{"formula": "KBiO2", "sg": "C2/c", "xc": "DFT (r2SCAN)", "average distance between K and its 6 nearest neighbours [Å]": 2.807}